Calculated properties

Calculations on the neutral point defect V_{Zr} (14-fold site) in Zr₆FeBi₂ [P31m] (periodic cell with 27 atoms) with r2SCAN meta-GGA yield a maximum host-atom displacement of 0.306 angstrom.

Calculations on a neutral H interstitial in YInAl2N4 [I-4] (40-atom cell) with r2SCAN meta-GGA yield a maximum host-atom displacement of 0.185 angstrom.

With GGA-PBEsol, we obtain for the neutral point defect Oᵢ in PrBi₂O₄Br [P4/mmm] (periodic cell with 32 atoms) a maximum host-atom displacement of 0.412 angstrom.

Calculations on the neutral point defect Oᵢ in Ag₆GaAl [P4/mmm] (periodic cell with 32 atoms) with r2SCAN meta-GGA yield a maximum host-atom displacement of 0.503 angstrom.

With r2SCAN meta-GGA, we obtain for the neutral point defect Hᵢ in Zr₄NbN₅ [R3̄m] (periodic cell with 30 atoms) a maximum host-atom displacement of 0.151 angstrom.

With r2SCAN meta-GGA, we obtain for the neutral point defect Liᵢ in Cd₂SSe [Cm] (periodic cell with 32 atoms) a maximum host-atom displacement of 0.165 angstrom.